Compound  Symmetry  Functional  Remark  Result
trigonal Sr₃MgTa₂O₉  P-3m1, no. 164  HSE  -  net magnetic moment 0.00 μB per formula unit
orthorhombic CrBrI₂  Amm2, no. 38  N12-SX  not the ground state  magnetic moment 3.0 μB/formula unit
InC  P-3  r²SCAN+rVV10  -  net magnetic moment 0.00 μB/formula unit
orthorhombic CoZnCrO₄  Imma, no. 74  PBE+U  -  net magnetic moment 0.00 μB per formula unit
tetragonal UOF₄  I4/m, no. 87  r²SCAN+D4  -  magnetic moment 0.00 μB per formula unit
orthorhombic NaNb₂O₄  Pnnm, no. 58  r²SCAN  -  total spin moment 0.00 μB per formula unit
orthorhombic MnFe₃  Cmmm, no. 65  r²SCAN  another spin order may be lower  total spin moment 7.72 μB/formula unit
orthorhombic Zr₁₁VO₂₄  Pmm2, no. 25  GGA-PBE  -  total magnetic moment per formula unit 1.00 Bohr magnetons
tetragonal FeCo₄Zn₂Sn  P4/mmm, no. 123  r²SCAN  another spin order may be lower  net magnetic moment 6.94 μB per formula unit
orthorhombic AuCrO₂  Cmcm, no. 63  GGA-PBEsol  -  net moment 0.00 μB/formula unit
orthorhombic Sr₃ZnPb₂Sn  Imm2, no. 44  r²SCAN  -  net magnetic moment 0.00 μB per formula unit
hexagonal Fe₆SiP₂  P-6, no. 174  GGA-PBE  -  total spin moment 10.28 μB/formula unit
rock-salt AgCl  -  HSEsol  -  total magnetic moment 0.00 μB per formula unit
monoclinic Y₃IrBr₃  P2₁/m, no. 11  r²SCAN+rVV10  -  total spin moment 0.00 μB/formula unit
cubic Ta₃NiAl₂C  Fd-3m, no. 227  GGA-PBE  -  total spin moment 0.00 μB/formula unit
hexagonal KAg₇Al₈O₁₆  P-6m2, no. 187  HSE  -  net moment per formula unit 0.00 μB
tetragonal Mo₃MnC  P4/nmm, no. 129  r²SCAN  -  total magnetic moment per formula unit 0.00 μB
monoclinic Rb₆FeNiO₅  Cm, no. 8  r²SCAN  another spin order may be lower  total magnetic moment 2.00 μB/formula unit
hexagonal Cu₃SF  P-62c, no. 190  r²SCAN+rVV10  -  magnetic moment per formula unit 0.00 μB
monoclinic ScAsS  P2₁/m, no. 11  r²SCAN  -  total spin moment 0.00 μB per formula unit
HfVCr2N2  Amm2  optB86b-vdW  another spin order may be lower  magnetic moment per formula unit 1.27 μB
Hg2WO4  C2/c  r²SCAN+D4  -  total spin moment 0.00 μB/formula unit
trigonal LiCdI₃  P-3m1, no. 164  r²SCAN+rVV10  -  total magnetic moment 0.00 μB per formula unit
hexagonal Mn₂Ge  P6₃/mmc, no. 194  PBEsol+SOC  other calculations of this phase find no net moment  magnetic moment 5.36 μB/formula unit